tetragonal MgRh2PdC (space group P4/mmm) was studied in DFT-r2SCAN, where its cell volume equals 67.20 Å³ and its number of atoms in the cell equals 5.
Mo2GaSi (space group P63/mmc) was studied in DFT-r2SCAN, where its cell volume V equals 128.8 Å³ and its number of formula units Z equals 2.
triclinic Au4InSb2 (space group P-1) was studied in DFT-r2SCAN, where its unit cell volume equals 320.5 Å³, its number of formula units Z equals 2 and its volume per atom equals 22.89 Å³.
Within CHGNet 0.3.0 (machine-learned potential), orthorhombic Ga4As3Bi (space group Pmm2) is found to have a unit cell volume of 206.9 Å³ and a number of atoms in the cell of 8.
Within DFT (LDA), tetragonal WSeO6 (space group P4mm) is found to have a cell volume (Z = 1) of 99.84 Å³ and a volume per atom of 12.48 Å³.
Within DFT-PBEsol, orthorhombic K2CuNbSe4 (space group Fddd) is found to have a volume of the conventional unit cell of 1800 Å³ and a number of atoms in the cell of 64.
Within DFT-r2SCAN, tetragonal TlLaMo2O8 (space group I-4) is found to have a cell volume V (Z = 2) of 368.6 Å³.
Within DFT-PBEsol, orthorhombic Sc2HfTe4 (space group Cmmm) is found to have a conventional cell volume of 373.4 Å³ and a number of formula units Z of 2.
trigonal Ti3Co8Al (space group P3m1) was studied in DFT-PBEsol, where its unit cell volume (12 atoms) equals 139.6 Å³.
Within r2SCAN+rVV10, rhombohedral Y3O3TeCl (space group R3m) is found to have a cell volume V (hexagonal axes) of 911.0 Å³ and a number of atoms in the cell of 48.
Ca6Si3O11(OH)2 (space group P-1) was studied in DFT-r2SCAN, where its cell volume (48 atoms) equals 594.7 Å³ and its volume per atom equals 12.39 Å³.
orthorhombic Lu2Y2C3 (space group Cmmm) was studied in r2SCAN+rVV10, where its volume of the unit cell (Z = 2) equals 248.9 Å³ and its volume per atom equals 17.78 Å³.
cubic WP (space group F-43m) was studied in MACE-MPA-0 (machine-learned potential), where its conventional cell volume equals 157.9 Å³, its number of atoms in the cell equals 8 and its volume per atom equals 19.74 Å³.
Within DFT-PBEsol, monoclinic FeCoO2 (space group P2/m) is found to have a volume of the unit cell of 35.98 Å³ and a number of atoms in the cell of 4.
monoclinic Lu2NiCoO6 (space group P2_1/c) was studied in r2SCAN+U, where its unit cell volume equals 206.8 Å³ and its number of atoms in the cell equals 20.
triclinic In2Si2S3O3 (space group P1) was studied in DFT-r2SCAN, where its unit cell volume (Z = 1) equals 172.2 Å³.
Within DFT-r2SCAN, tetragonal Ga2AsBi (space group I-42d) is found to have a unit cell volume of 431.6 Å³ and a number of atoms in the cell of 16.
Hf2Ta2TeS3Se4 (space group Cm) was studied in r2SCAN+D3(BJ), where its volume of the unit cell equals 558.4 Å³ and its number of formula units Z equals 2.
Within PET-OMAD-S (machine-learned potential), Ga5Al3N8 (space group Amm2) is found to have a cell volume of 353.4 Å³, a number of formula units Z of 2 and a volume per atom of 11.04 Å³.
Within MACE-MPA-0 (machine-learned potential), orthorhombic SiO2 (space group Ibam) is found to have a volume of the conventional unit cell of 497.3 Å³, a number of atoms in the cell of 36 and a volume per atom of 13.81 Å³.
CaAuP (space group P-6m2) was studied in DFT-PBEsol, where its unit cell volume (9 atoms) equals 182.5 Å³.
Within r2SCAN+rVV10, monoclinic BiRhRuO6 (space group P2_1/c) is found to have a volume of the unit cell of 416.2 Å³ and a number of formula units Z of 4.
CuInS2 (space group R-3m) was studied in DFT-PBE, where its unit cell volume (hexagonal axes) equals 282.3 Å³ and its number of formula units Z equals 3.
Within vdW-DF3-opt2, tetragonal Nb2Se (space group P4/nmm) is found to have a unit cell volume of 112.8 Å³, a number of atoms in the cell of 6 and a volume per atom of 18.80 Å³.